DFT results

Formula, Symmetry, Functional, Result
Mg2InBi2, P21/m, r2SCAN+rVV10, distance between the nearest magnesium and bismuth atoms 2.92 Å; distance between the nearest indium and bismuth atoms 3.05 Å
VSnSe4, C2/m, r2SCAN+rVV10, distance between the nearest vanadium and selenium atoms 2.54 Å; distance between the nearest tin and selenium atoms 2.68 Å
CH10BN3, I41/amd, r2SCAN+rVV10, distance between the nearest hydrogen and nitrogen atoms 1.01 Å; distance between the nearest hydrogen and boron atoms 1.22 Å; distance between the nearest carbon and nitrogen atoms 1.33 Å
Rb2GeTe3, C2/m, r2SCAN+rVV10, distance between the nearest germanium and tellurium atoms 2.53 Å; distance between the nearest rubidium and tellurium atoms 3.57 Å